Calculated properties

Within MACE-MPA-0 (machine-learned potential), LaYBr6 in P-6 (remark: doubtful: it relaxed to a cell whose proportions differ from the given one's by over 8%) is found to have an E<sub>f</sub> of -2.1 eV/atom.
Within DFT (PBEsol), lead sesquioxide (Pb<sub>2</sub>O<sub>3</sub>) in P2<sub>1</sub>/c is found to have an E<sub>f</sub> of -1.1 eV/atom. Experimentally, it has a formation enthalpy of -491.7 kJ/mol (298 K).
MnBrCl in Pmn2<sub>1</sub> was studied in r2SCAN+U, where its E<sub>f</sub> equals -1.4 eV/atom.
Ca<sub>3</sub>PbF<sub>8</sub> in Pm-3m was studied in hybrid DFT (HSE06), where its E<sub>f</sub> equals -3.6 eV/atom.
Within DFT (r2SCAN), Cs<sub>2</sub>PbTa<sub>2</sub>O<sub>7</sub> in Fmm2 is found to have an E<sub>f</sub> of -2.6 eV/atom.
Within DFT (r2SCAN), IrZn2In in Cmcm is found to have an E<sub>f</sub> of -0.2 eV/atom.
Zr<sub>2</sub>Ni<sub>3</sub>Si in P6<sub>3</sub>/mmc was studied in r2SCAN+rVV10, where its E<sub>f</sub> equals -0.6 eV/atom.
calcium peroxide (CaO<sub>2</sub>) in P-1 (non-spin-polarized) was studied in DFT (r2SCAN), where its E<sub>f</sub> equals -2.1 eV/atom. As measured, CaO2 (C11, I4/mmm) has a formation enthalpy of -652.7 kJ/mol, or -2.255 eV/atom (298.15 K).